Q: What does AM05 give for orthorhombic MnNb3 (Cmmm, orthorhombic)?
A: The computed band gap is 0.0 eV.

Task: estimate the DFT-PBEsol result for orthorhombic Pt2Ta3 (Fmmm, orthorhombic) (remark: doubtful: it relaxed to a cell whose proportions differ from the given one's by over 8%).
Answer: density of states within about 0.4 eV of the Fermi level 0.755 states/eV per atom and highest zone-centre vibration of the computed cell 178.8 cm⁻¹